Calculated properties

r2SCAN gives Pt3Rh3Cr2 [Pmmm] a net spin moment of 0.00 μB per atom.

r2SCAN gives ZrMn2C2 [P-3m1] a net spin moment of 0.00 μB per atom.

r2SCAN predicts that ScMgNi5 [P3m1] (remark: the magnetic order is undecided) has a net spin moment of 0.16 μB per atom.

WC gives FeSbS [Pmn21] a net spin moment of 0.20 μB per atom.

r2SCAN gives ScAgGeSe3 [R3m] a net spin moment of 0.00 μB per atom.

r2SCAN+U gives NpUNa2O6 [P21/c] a net spin moment of 0.00 μB per atom.

r2SCAN gives AuPd2F8 [C2/m] a net spin moment of 0.00 μB per atom.

HSEsol gives boron nitride (BN) [P-6m2] a net spin moment of 0.00 μB per atom.

r2SCAN predicts that Al4CoEu2Ge2 [I4/mmm] has a net spin moment of 0.00 μB per atom.

r2SCAN+rVV10 predicts that Pa2CCl2 [R-3m] has a net spin moment of 0.00 μB per atom.

r2SCAN+U predicts that NiSeO2 [P1] has a net spin moment of 0.00 μB per atom.

r2SCANh predicts that Ga4SiO8 [C2/m] has a net spin moment of 0.00 μB per atom.

r2SCAN predicts that GaMg2CuS4 [I-4] has a net spin moment of 0.00 μB per atom.

r2SCAN predicts that Mg13Sn3B7 [P-3] has a net spin moment of 0.00 μB per atom.

r2SCAN+rVV10 gives MgPbRbCl6 [P-31c] a net spin moment of 0.00 μB per atom.

r2SCAN gives ZrY3H8 [Pm-3m] a net spin moment of 0.00 μB per atom.